Computed values

## MnSc2O4 (Fd-3m, cubic), at 600 K
r2SCAN+U results
upper cut-off frequency enclosing 50% of the integrated spectral thermal conductivity κ(ω): 71 cm⁻¹
upper cut-off frequency enclosing 90% of the integrated spectral thermal conductivity κ(ω): 219 cm⁻¹

## L12 ScAl3 (Pm-3m)
DFT (r2SCAN) results
1D u_rms(Sc) at 0 K: 0.041 Å
1D u_rms(Al) at 0 K: 0.052 Å

## VRhAs (Pnma, orthorhombic)
DFT (r2SCAN) results
formation energy per atom: -0.6 eV atom⁻¹

## orthorhombic-I ZrO2 (0 1 0) (Pbca, orthorhombic), 10.0 Å film
hybrid DFT (HSE06) results
surface IP: 8.1 eV

## NaBe2AsH2 (P21/m, monoclinic)
r2SCAN shifted to the HSE06 gap results
refractive index at 589 nm in a direction 19° from the a axis: 2.21
n_b(589 nm): 2.36
principal index of refraction at λ = 589 nm with vibration direction 43° from c: 2.41

## cubic CaTiO3
DFT-PBEsol results
formation energy per atom: -3.2 eV atom⁻¹
expt.: CaTiO3 (Pnma): formation enthalpy = -397.4 kcal/mol

## ZnTeI (C2/m, monoclinic)
r2SCAN+rVV10 results
avg. Bader charge (Zn): 0.68 e
avg. Bader charge (Te): -0.24 e
avg. Bader charge (I): -0.44 e

## LiVP2Se6 (C2)
r2SCAN+rVV10 results
hole effective mass parallel to the layers: 1.5 m_0
valence band DOS mass: 1.3 m_0
effective valence band density of states (300 K): 3.9e+19 cm^-3
E(VB) − E(VB−1) in the spin channel of the valence-band maximum: 0.43 eV
energy separation between the spin-up and spin-down valence-band maxima: 0.72 eV

## Ti2WAl (Fm-3m)
PBEsol+DMFT results
theoretical electronic band gap: 0.0 eV

## MgGa2Te4 (Aem2, orthorhombic)
DFT-PBEsol results
median photon energy hν for optical transitions: 3.770 eV
energy per atom referenced to the I-42m atomic arrangement: -8.905 meV per atom

## VRu2Zn (P4/mmm, tetragonal), at 12 GPa
DFT (r2SCAN) results
a-axis lattice constant: 2.950 Å
c lattice constant: 5.840 Å
crystal density: 10.40 g/cm³
average nearest-neighbor distance ⟨d_NN⟩: 2.537 Å
minimum first-shell distance around Ru: 2.528 Å
largest Ru–ligand distance in the first coordination shell: 2.985 Å

## LaRh2Al9 (I41/amd)
DFT (r2SCAN) results
avg. Bader charge (La): 1.34 e
avg. Bader charge (Rh): -4.15 e
avg. Bader charge (Al): 0.77 e